DFT results

Q: What does a dielectric-dependent hybrid with spin–orbit coupling give for β-Al1.25Ga0.75O3/β-Al0.5Ga1.5O3 on β-Al1.5Ga0.5O3(−201) (remark: this method failed a lab check: barrier for holes)?
A: The hole barrier from the first layer into the second is -0.242 eV.

Q: What does a dielectric-dependent hybrid with spin–orbit coupling give for SrGeO3/KTaO3 grown on SrTiO3(001)?
A: The hole barrier from the first layer into the second is 0.444 eV, the calculated first layer's gap is 2.206 eV and the calculated second layer's gap is 3.854 eV.

Q: What does HSE06 with spin–orbit coupling give for Ga0.9375Al0.0625N/Ga0.25Al0.75N grown on Al0.5625Ga0.4375N(0001) (remark: this method failed a lab check: barrier for holes)?
A: The hole barrier from the first layer into the second is 0.547 eV.

Q: What does a dielectric-dependent hybrid with spin–orbit coupling give for Ca0.5Sr0.5SnO3/Pb0.5Sr0.5ZrO3 grown on LaScO3(001)?
A: The hole barrier from the first layer into the second is -1.576 eV, the calculated first layer's gap is 4.413 eV and the calculated second layer's gap is 4.166 eV.

Q: What does a dielectric-dependent hybrid with spin–orbit coupling give for β-Ga1.75In0.25O3/β-Al0.25In0.5Ga1.25O3 grown on β-Ga2O3(010) (remark: this method failed a lab check: barrier for holes)?
A: The hole barrier from the first layer into the second is -0.170 eV.

Q: What does HSE06 with spin–orbit coupling give for Ga0.75Al0.25N/GaN grown on Mg0.125Zn0.875O(0001) (remark: this method failed a lab check: barrier for holes)?
A: The hole barrier from the first layer into the second is -0.138 eV.

Task: estimate the a dielectric-dependent hybrid with spin–orbit coupling result for Y0.5Bi0.5Al0.5In0.5O3/CaSnO3 on SrTiO3(001).
Answer: hole barrier from the first layer into the second 1.676 eV, calculated first layer's gap 4.231 eV and calculated second layer's gap 5.189 eV

Q: What does HSE06 with spin–orbit coupling give for InP/AlSb0.5625P0.4375 grown on InP(001)?
A: The hole barrier from the first layer into the second is -0.401 eV, the calculated first layer's gap is 1.38 eV and the calculated second layer's gap is 1.37 eV.